ordered Al0.625In0.125Ga0.25Sb0.5As0.5 (P1, triclinic)
functional: HSE
density: 4.471 g cm⁻³
average nearest-neighbour interatomic distance: 2.533 Å
a: 8.470 Å
cell length b: 8.470 Å
cell length c: 8.556 Å
mean nearest-neighbour (NN) distance of gallium for a coordination number of 4: 2.588 Å